Simulation summary

PBEsol run on monoclinic Ag₃Cd₂AsO₆ [C2/m, monoclinic] finished: elastic Debye temperature θD = 280.7 K
PET-OMat-S (machine-learned potential) run on Rh5PtNi2 [Cm] finished: elastic Debye temperature θD = 413.1 K
PBEsol run on rhombohedral RbClF₆ [R-3m, rhombohedral] finished: elastic Debye temperature θD = 179.7 K
HSE06+D3(BJ) run on orthorhombic Y₂OS₂ [Cmc2₁, orthorhombic] finished: elastic Debye temperature θD = 416.1 K
PBEsol run on orthorhombic Ga₂In₃As₃Sb₂ [Imm2, orthorhombic] finished: elastic Debye temperature θD = 236.1 K
r2SCAN run on monoclinic Sc₃Au₂Al₂Zn₂ [Cm, monoclinic] finished: elastic Debye temperature θD = 345.5 K
PBEsol+D3(BJ) run on tetragonal Sr₂IrH₅ [I4mm, tetragonal] finished: elastic Debye temperature θD = 323.3 K
SevenNet-0 (machine-learned potential) run on orthorhombic In₄AlSb₃As₂ [Imm2, orthorhombic] finished: elastic Debye temperature θD = 172.9 K
MACE-MPA-0 (machine-learned potential) run on monoclinic AgCuCdSnSe₂S₂ [C2, monoclinic], superlattice, 1/1 stacking finished: elastic Debye temperature θD = 193.3 K
PBEsol run on MgZn6Te7 [R3m] finished: elastic Debye temperature θD = 215.0 K
PBEsol run on NbB2 [R-3m] finished: elastic Debye temperature θD = 731.1 K [expt.: NbB2 (P6/mmm): Debye temperature 606 K (calorimetric, low temperature, acoustic modes only convention, low-temperature heat capacity)]
PBEsol run on rhombohedral GaAl₂B₂As₅ [R3m, rhombohedral] finished: elastic Debye temperature θD = 419.4 K
r2SCAN run on tetragonal MgLi₂SiS₄ [I-42m, tetragonal] finished: elastic Debye temperature θD = 398.0 K
MACE-MPA-0 (machine-learned potential) run on tetragonal MnAu₇ [I4/mmm, tetragonal] (remark: doubtful) finished: elastic Debye temperature θD = 147.8 K